Calculated properties

Calculations on Al3Ga3P2As4 (P3m1) with GFN1-xTB (tight binding) yield a cell volume V of 270.1 Å³ and a number of atoms in the cell of 12.

Calculations on Be (beryllium) (P63/mmc, no. 194) with PBE yield a cell volume V (2 atoms) of 15.82 Å³.

With r2SCAN+D3(BJ)-ATM, we obtain for Cs2KLi3Se3O12 (Imm2, no. 44) a cell volume V of 788.2 Å³ and a number of formula units Z of 2.

With PET-OMat-S (machine-learned potential), we obtain for Hf4Ir4Co4ZnIn3 (P-43m) a cell volume V (16 atoms) of 256.6 Å³.

With PBEsol, we obtain for Bi2O2Se (I4/mmm) a cell volume V (Z = 2) of 182.4 Å³ and a volume per atom of 18.24 Å³.

With r²SCAN, we obtain for Ga2Al3P5 (R3m, no. 160) a cell volume V (hexagonal axes) of 611.8 Å³ and a number of atoms in the cell of 30.

Calculations on In2Ga2As3Sb (Amm2, no. 38) with OFR2 yield a cell volume V of 426.0 Å³ and a number of atoms in the cell of 16.

Calculations on HfGeSe4 (I41/a) with r²SCAN yield a cell volume V of 547.9 Å³ and a number of atoms in the cell of 24.

Calculations on LaYMo2N6 (P1) with r²SCAN yield a cell volume V of 502.8 Å³ and a number of atoms in the cell of 30.

With PET-MAD-S 1.6 (machine-learned potential), we obtain for Cs2TiWBr6 (P-3m1, no. 164) a cell volume V (Z = 1) of 304.6 Å³ and a volume per atom of 30.46 Å³.

With MACE-MPA-0+D3(BJ) (machine-learned potential), we obtain for Cd3Mg3SSe5 (P3m1) a cell volume V of 322.9 Å³ and a number of formula units Z of 1.

With MACE-MPA-0 (machine-learned potential), we obtain for SnGe2Si9 (P31m) a cell volume V (12 atoms) of 264.4 Å³ and a volume per atom of 22.03 Å³.

With r2SCANh, we obtain for Hf15Ti7IrNbO48 (Cmm2, no. 35) a cell volume V of 1693 Å³, a number of formula units Z of 2 and a volume per atom of 11.76 Å³.

Calculations on TaCo (Pm-3m) with WC yield a cell volume V (2 atoms) of 28.16 Å³.

With PET-OMAD-S (machine-learned potential), we obtain for Pb4SSe3 (I4/mmm, no. 139) a cell volume V of 888.8 Å³, a number of atoms in the cell of 32 and a volume per atom of 27.78 Å³.

With r²SCAN, we obtain for LuHOSe (P21/m, no. 11) a cell volume V (8 atoms) of 127.2 Å³.